Simulation summary

1. rhombohedral LaPt4AuGa2 (R-3m, No. 166): GGA-PBEsol volume of the conventional unit cell (hexagonal axes, 24 atoms) 433.3 Å³
2. monoclinic ordered AgAsS1.5Te1.5 (Cm, No. 8): GGA-PBE volume of the conventional unit cell (20 atoms) 613.9 Å³
3. hexagonal Co3Ru (P63/mmc, No. 194): r²SCAN volume of the conventional unit cell 93.04 Å³, number of formula units Z 2, volume per atom 11.63 Å³
4. hexagonal ordered CaCl1.5Br0.5 (P-6m2, No. 187): GGA-PBE volume of the conventional unit cell (6 atoms) 215.1 Å³
5. tetragonal zinc chloride (ZnCl2) (I-42d, No. 122): WC (remark: doubtful: it relaxed to a cell whose proportions differ from the given one's by over 8%) volume of the conventional unit cell (12 atoms) 271.6 Å³
6. monoclinic K4Ra2SnAs4 (Cc, No. 9): r²SCAN volume of the conventional unit cell (Z = 4) 1606 Å³, volume per atom 36.49 Å³
7. rock-salt RbI (Fm-3m): rev-vdW-DF2 volume of the conventional unit cell 395.9 Å³, number of formula units Z 4
8. trigonal Lu2HgTe4 (P-3m1, No. 164): r2SCAN+rVV10 volume of the conventional unit cell (Z = 2) 477.5 Å³, volume per atom 34.11 Å³
9. orthorhombic Ni6Al5Sn (Cmmm, No. 65): r²SCAN volume of the conventional unit cell 296.4 Å³, number of formula units Z 2
10. hexagonal Sr2NiSi3 (P-62m, No. 189): PET-OMat-S (machine-learned potential) volume of the conventional unit cell 399.0 Å³, number of atoms in the cell 18
11. cubic Zn3BeSe4 (P-43m, No. 215): r2SCAN+rVV10 volume of the conventional unit cell (8 atoms) 168.3 Å³
12. rhombohedral Cu7Ag (R-3m, No. 166): r²SCAN volume of the conventional unit cell (hexagonal axes) 295.0 Å³, number of formula units Z 3